Computed values

Compound & Space group & Functional & Remark & Result & measured \\
\hline
Sb1 Sc2 & P4/nmm, No. 129 & r2SCAN & - & density 5.04 g/cm³; energy above competing phases -31 meV/atom; cohesive energy 4.42 eV/atom; states at Fermi level 0.62 per eV per atom & - \\
a-TiO2–PbO–Nb2O5 (70.7 mol% TiO2, 20.7 mol% PbO, 8.7 mol% Nb2O5) & - & r2SCAN+rVV10 & a learned potential made the glass & density 5.143 g/cm³; Young's modulus 90.384 GPa; mean coordination of the cations 5.793; mean bond length 2.084 Å; formation energy -2.970 eV/atom & - \\
HfTa2O7 & P63/m & r2SCAN+rVV10 & - & density 8.67 g/cm³; energy above competing phases 153 meV/atom; cohesive energy 7.53 eV/atom & - \\
bismuth niobate (BiNbO4) & I41/a, No. 88 & HSE06 & - & density 7.587 g/cm³; mean distance to the nearest neighbour 1.955 Å; lattice constant a 5.311 Å; lattice constant c 11.35 Å; mean distance from the Nb site to its 4 nearest neighbours 1.859 Å & BiNbO4 (phase not stated): density = 7.297 g/cm³ (from XRD lattice parameters) \\
MoP2S2 & P-3m1 & r2SCAN+rVV10 & - & density 3.82 g/cm³; energy above competing phases 24 meV/atom; cohesive energy 4.42 eV/atom & - \\
B8 Bi2 N8 Pd1 & R-3m, No. 166 & vdW-DF3-opt2 & - & density 4.78 g/cm³; energy above competing phases 88 meV/atom; states at Fermi level 0.07 per eV per atom & - \\
Be3P2 & P63mc & r2SCAN & - & density 2.24 g/cm³; cohesive energy 3.92 eV/atom & Be3P2 (cubic, anti-Mn2O3 type, Ia-3): density = 2.25 g/cm³ (298 K) \\
amorphous Al38Y23Si21B18 oxide & - & r2SCAN+rVV10 & a learned potential made the glass & density 3.336 g/cm³; Young's modulus 95.699 GPa; mean coordination of the cations 4.605; mean bond length 1.889 Å; formation energy -3.204 eV/atom & - \\
Cu4HfTe4 & I-42m & r2SCAN & - & density 7.05 g/cm³; energy above competing phases 39 meV/atom; cohesive energy 3.80 eV/atom & - \\
In4 O5 W1 & P-1, No. 2 & r2SCAN & - & density 6.61 g/cm³; energy above competing phases 78 meV/atom; cohesive energy 4.66 eV/atom & - \\
a-TiO2–Nb2O5–PbO (89 mol% TiO2, 4.7 mol% Nb2O5, 6.3 mol% PbO) & - & r2SCAN+rVV10 & a learned potential made the glass & density 4.37 g/cm³ & - \\
B9 C3 N8 & C2/m, No. 12 & r2SCAN & - & density 2.15 g/cm³; energy above competing phases 52 meV/atom; cohesive energy 6.90 eV/atom & - \\
Cd1 In6 P8 Sn1 & F-43m, No. 216 & r2SCAN+rVV10 & - & density 4.76 g/cm³; energy above competing phases 24 meV/atom; cohesive energy 3.35 eV/atom & - \\
niobium ditelluride (NbTe2) & Cmcm, No. 63 & optB86b-vdW & - & density 7.42 g/cm³; energy above competing phases 63 meV/atom; states at Fermi level 0.72 per eV per atom & NbTe2 (hexagonal): density = 7.62 g/cm³ \\
Al23 B48 Lu1 & R-3m, No. 166 & PBEsol & - & density 3.53 g/cm³; energy above competing phases 17 meV/atom; states at Fermi level 0.13 per eV per atom & - \\
B3 Nb2 & Cmcm, No. 63 & r2SCAN & - & density 7.19 g/cm³; energy above competing phases -7 meV/atom; cohesive energy 7.11 eV/atom; states at Fermi level 0.27 per eV per atom & - \\